Q: What does r2SCAN give for Al9 Sc2 Y1 (Cmmm)?
A: The conventional cell volume is 425.0 Å³, the number of formula units Z is 2 and the volume per atom is 17.71 Å³.

Task: estimate the r2SCAN+rVV10 result for CuAlCl4 (P-42c).
Answer: conventional cell volume (Z = 2) 280.4 Å³

Task: estimate the HSE06 result for La4 P1 Sn1 Te2 (P2/m).
Answer: conventional cell volume 262.2 Å³ and number of atoms in the cell 8

Q: What does r2SCAN+rVV10 give for beta-Ge3N4 (P63/m)?
A: The conventional cell volume (Z = 2) is 171.7 Å³.

Task: estimate the r2SCAN+D3(BJ) result for LiF (Fm-3m).
Answer: conventional cell volume 64.21 Å³ and number of formula units Z 4

Task: estimate the PBEsol result for As2 Nb1 Si2 Ti1 (P4mm).
Answer: conventional cell volume 93.46 Å³ and number of atoms in the cell 6

Q: What does vdW-DF give for Al1 Ga3 N4 (P$\bar{4}$3m)?
A: The conventional cell volume is 95.21 Å³ and the number of formula units Z is 1.

Q: What does HSE06 give for TiRu6Si5 (Cmmm)?
A: The conventional cell volume (Z = 2) is 299.3 Å³.